formula	symmetry	case	method	result
Sc2AsTe	P63/mmc	-1% isotropic strain within the (0001) plane	PET-OMat-S (machine-learned potential)	volume per atom 22.7 Å^3/atom
Cr2MnZn	P4mm	-	r2SCAN	abs(C_Q) for Zn 7.61 MHz; maximum zinc nuclear quadrupole resonance (NQR) frequency 2.28 MHz
CaZn2F6	C2/m	-	r2SCAN	volume per atom 13.5 Å^3/atom
MgZnSn2As4	I-4	-	r2SCAN	mass density 4.917 g/cm³; average nearest-neighbor distance 2.532 Å; lattice constant a 5.965 Å; cell parameter along the c axis 11.90 Å; avg. NN distance at the Zn site (4 neighbors) 2.482 Å